r²SCAN with HSE06 band edges predicts that a missing O atom (V_{O}) in CaFe2O4-type strontium yttrate (multiplicity 4, Wyckoff letter c, fractional position 0.49, 0.25, 0.28) (remark: further charges may be stable) has a zero-phonon line for hole capture in charge state +1 of 3.01 eV, an avg. phonon energy (h⁺ capture at q = +1) of 47 meV and a peak photon energy emitted if hole capture by the +1 charge state is radiative of 1.94 eV. r²SCAN+rVV10 gives HZO(001) (P1̄) on top of tungsten disilicide (001) (I4/mmm) (remark: an idealized interface; this method failed its lab check) an inverse areal capacitance of the interface with ions held fixed of -0.2 m²/F and a clamped-ion EOT penalty of -0.1 Å.